formula & symmetry & case & lab value & method & remark & result \\
\hline
ScCo0.5Pt0.5Si & Pnma & random alloy & - & r²SCAN & - & mean sizes of spin moments in atomic spheres (Co) 0.89 μB \\
MnMo$_{3}$Zr$_{2}$ & R$\bar{3}$m, no. 166 & - & - & r²SCAN & - & log moment slope with log volume 1.54; hydrostatic bulk modulus 166 GPa \\
Ti$_{10}$Ge$_{3}$Sb$_{3}$ & P$\bar{6}$2m, no. 189 & - & - & r²SCAN & - & mean Bader charge (Ti) 1.04 e; mean Bader charge (Ge) -1.75 e; mean Bader charge (Sb) -1.72 e \\
CdO & Pm$\bar{3}$m, no. 221 & - & CdO (monteponite, Fm-3m): formation enthalpy = -61.7 kcal/mol (298 K) & r²SCAN & - & energy of formation -0.83 eV per atom \\
FeB$_{3}$ & P2$_{1}$/m, no. 11 & double counting: fixed, bands: r2scan, kelvin: 600 & - & r2SCAN+DMFT at 600 K with a fixed double counting & - & magnetic ions' share of the states at the poorer edge of the gap by DMFT, taken as 0 if there is no gap or a wide band sets it 0.00 % \\
In$_{2}$Ca$_{3}$Ge$_{4}$ & C2/m, no. 12 & - & - & r²SCAN & - & mean interband ε2 from 800 to 2500 nm 15 \\
Sn$_{2}$HgMgAs$_{4}$ & I$\bar{4}$, no. 82 & T/K = 600 & - & r2SCAN+rVV10 & - & cubic forces at classical thermal displacements percent of harmonic 27; four phonon percent of heat carrying phonons scattering 36; tunnelling percent of conductivity 11 \\
cubic CaF$_{2}$ & - & Ca monovacancy paired with Ca-site Y & - & PBE0 & the host may rearrange around Y_Ca–v_Ca(+1) & transition level above valence band (+1/0) 1.67 eV \\
Ca$_{3}$LiCs$_{4}$Br$_{12}$ & Im$\bar{3}$m, no. 229 & - & - & r2SCAN+rVV10 & - & calculated band gap 0.00 eV \\
praseodymium oxyiodide (001) (P4/nmm)/Ba$_{2}$OTe(001) (P4/nmm) & - & - & - & r2SCAN+rVV10 & - & work of separation 0.219 J/m²; shortest distance across 3.74 Å; interface dipole -0.0999 eV \\
SnZnLa & P6$_{3}$/mmc, no. 194 & hole transport & - & r2SCAN+SOC & The undoped crystal's own electrons and holes change the coefficient by 10 μV/K or more up to 10²⁰ per cm³ at 300 K, up to 10²¹ at 600 K and up to 10²¹ at 900 K, and the second set's often at heavier doping and lower temperature too. Those values, of which some even have their sign reversed, hang on the overlap, and on giving electrons and holes the same relaxation time. r2SCAN can close a real gap. HSE06 gives these bands no gap & Seebeck coefficient at 600 K (doping 1e+18 per cm³) -38 μV/K; Seebeck coefficient at 600 K (doping 1e+19 per cm³) -38 μV/K; Seebeck coefficient at 600 K (doping 1e+20 per cm³) -36 μV/K; Seebeck coefficient at 600 K (doping 1e+21 per cm³) 14 μV/K \\
Ir$_{2}$RuNi$_{2}$ & Immm, no. 71 & - & - & r²SCAN & - & unscreened plasma energy of free electrons 5.99 eV; least unscreened plasma energy over polarisations 5.25 eV; plasmonic quality −ε1/ε2 at 633 nm 0.72; sunlight absorbed by an opaque piece 23 %; daylight through a 10 nm film 10 %; width of hyperbolic range 0.00 eV \\
Ba3Nb2O2(PO4)4 & P-1 & interstitial O & - & r2SCAN with HSE06 band edges & further charges may be stable & transition level above valence band (+3/+1) 0.45 eV; transition level below conduction band (+3/+1) 4.45 eV; transition level above valence band (+1/0) 1.25 eV; transition level below conduction band (+1/0) 3.64 eV; transition level above valence band (0/-2) 3.11 eV; transition level below conduction band (0/-2) 1.78 eV \\
Bi$_{2}$Mg$_{2}$Li$_{4}$KSb & R3m, no. 160 & - & - & HSE06+D3 & - & volume 22.6 Å³ per atom \\
cubic Y$_{2}$O$_{3}$ & Ia$\bar{3}$, no. 206 & Y-site Ge paired with Y-site Ge & - & PBE0 & - & metastable transition level above valence band (-2/-3) 5.61 eV \\
Mn5Ge3 & P63/mcm & - & - & r²SCAN & - & density 7.31 g/cm³ \\
Ca3V2O7 & Cm & - & - & r2SCAN+U & - & spontaneous polarisation 8.5 μC/cm² \\
CrMn2FeN & P4/mmm & - & - & r²SCAN & - & net moment 1.29 μB per atom \\
CrC$_{3}$O$_{6}$ & P$\bar{1}$, no. 2 & - & - & r2SCAN+U+rVV10 & - & density 2.90 g/cm³; energy above competing phases 50 meV/atom; states at Fermi level 0.00 per eV per atom \\
Ga$_{2}$AuPd$_{8}$ & Immm, no. 71 & - & - & r²SCAN & - & reflectance (450 nm) 57 %; reflectance (550 nm) 61 %; reflectance (633 nm) 64 %; reflectance (650 nm) 64 % \\
SrCaFeO4 & I4mm & - & - & r2SCAN+U & - & volume 12.5 Å³ per atom \\
CdCo$_{3}$N & Pm$\bar{3}$m, no. 221 & - & - & r²SCAN & - & energy of formation 0.07 eV per atom \\
Zn$_{2}$Ag$_{5}$Mg$_{2}$ & P$\bar{6}$m2, no. 187 & - & - & r²SCAN & - & resistivity times mean free path along worst axis 12.1 ×10⁻¹⁶ Ω m² \\
ZnBa$_{2}$O$_{3}$ & C2/c, no. 15 & interstitial O, at the chemical potential limit most favorable to the defect & - & r2SCAN with HSE06 band edges & further charges may be stable & formation energy with Fermi level at valence band top (charge 0) 1.33 eV; formation energy with Fermi level at valence band top (charge -1) 3.44 eV; formation energy with Fermi level at valence band top (charge -2) 5.65 eV \\